Crystal & Symmetry & Functional & Result \\
\hline
Mo2 Si1 & P-3m1, trigonal & MS2 & cell volume V (Z = 1) 43.49 Å³ \\
Ga7 Te10 & R32, rhombohedral & r2SCAN & cell volume V (hexagonal axes) 3326 Å³; number of atoms in the cell 102; volume per atom 32.61 Å³ \\
Ge4 O1 Se7 & P1, triclinic & HSE06 & cell volume V (12 atoms) 328.2 Å³ \\
Al3 Pt5 & Cmmm, orthorhombic & PBEsol & cell volume V (16 atoms) 230.7 Å³ \\
Hf2 Nb1 O8 Zr1 & P-4m2, tetragonal & PBE & cell volume V (Z = 1) 134.4 Å³ \\
Fe4 Ge1 Si3 Y2 & Amm2, orthorhombic & PBEsol & cell volume V 294.2 Å³; number of atoms in the cell 20 \\
Ba4 Bi3 O12 Sb1 & C2/m, monoclinic & r2SCAN & cell volume V 646.0 Å³; number of atoms in the cell 40 \\
Hf1 U2 & P6/mmm, hexagonal & LAK & cell volume V (Z = 1) 64.10 Å³; volume per atom 21.37 Å³ \\
S2 Se1 Te3 Y6 & C2/m, monoclinic & r2SCAN+rVV10 & cell volume V (Z = 2) 606.5 Å³; volume per atom 25.27 Å³ \\
Li3Sb & Fm-3m & r2SCAN & cell volume V (16 atoms) 278.7 Å³ \\
Cu2 Ta3 & I4/mmm, tetragonal & HISS & cell volume V (Z = 2) 156.2 Å³ \\
S3 Ta1 Tl1 & Pnma, orthorhombic & r2SCAN & cell volume V 475.0 Å³; number of formula units Z 4 \\